At the r2SCAN level, InMg₂Rh₂Sc₅ in P4/mbm shows a permittivity at 633 nm (ε1) of -1.4 and a permittivity at 633 nm (ε2) of 15.